Computed values

1. tetragonal Ni3Zn (I4/mmm): PBEsol+DMFT electronic heat capacity coefficient 34.808 mJ/(mol K²)
2. orthorhombic Ba2Sn (Pnma): r²SCAN vibrational entropy at 50 K 40.5 J/(mol K), vibrational entropy at 100 K 83.1 J/(mol K), vibrational entropy at 200 K 132.3 J/(mol K), vibrational entropy at 298 K 161.7 J/(mol K), vibrational entropy at 600 K 213.6 J/(mol K), vibrational entropy at 1000 K 252.0 J/(mol K); vs observed: standard entropy 126.8 J/(mol K) (298 K)
3. Gd3ScO6 (Cmc21): r²SCAN isochoric molar heat capacity at 50 K 37 J/(mol K), isochoric molar heat capacity at 100 K 91 J/(mol K), isochoric molar heat capacity at 200 K 167 J/(mol K), isochoric molar heat capacity at 298 K 203 J/(mol K), isochoric molar heat capacity at 600 K 236 J/(mol K), isochoric molar heat capacity at 1000 K 244 J/(mol K)
4. VPd8Pt2 (C2/m): r²SCAN energy above the ground-state hull 31 meV atom⁻¹, cohesive energy E_c 4.59 eV per atom, N(E_F) 1.01 per eV per atom, bare electronic specific heat coefficient γ 26.2 mJ/(mol K²), mass density 13.21 g cm⁻³, formation energy with SOC -0.150 eV per atom
5. trigonal GdIn3Ga8F36 (P321), element: Gd: a learned potential, harmonic, on a structure that the potential relaxed and DFT didn't ω_upper/ω_lower of the lowest phonon gap (MLIP, 1 if none) 1.02, zero-point energy from a machine-learned potential 56.6 meV atom⁻¹, vibrational entropy at 298 K from a machine-learning potential 1085 J/(mol K), MLIP-predicted mean gadolinium phonon frequency 149 1/cm, √⟨u²⟩ per Cartesian direction for Gd at T = 298 K (machine-learned force field) 0.087 Å
6. LiZnPO4 (Pna21): r²SCAN vibrational entropy at 50 K 7.7 J/(mol K), vibrational entropy at 100 K 28.7 J/(mol K), vibrational entropy at 200 K 74.9 J/(mol K), vibrational entropy at 298 K 115.5 J/(mol K), vibrational entropy at 600 K 210.7 J/(mol K), vibrational entropy at 1000 K 291.9 J/(mol K)
7. rhombohedral YNi9In2 (R-3m): r²SCAN energy above the ground-state hull 27 meV atom⁻¹, cohesive energy E_c 4.43 eV per atom, N(E_F) 0.81 per eV per atom, bare electronic specific heat coefficient γ 22.8 mJ/(mol K²), mass density 8.78 g cm⁻³
8. orthorhombic Zr3NiIr2Zn2Ga (Amm2): r²SCAN energy above the ground-state hull 51 meV atom⁻¹, cohesive energy E_c 5.36 eV per atom, N(E_F) 0.64 per eV per atom, bare electronic specific heat coefficient γ 13.59 mJ/(mol K²), mass density 10.23 g cm⁻³, formation energy with SOC -0.718 eV per atom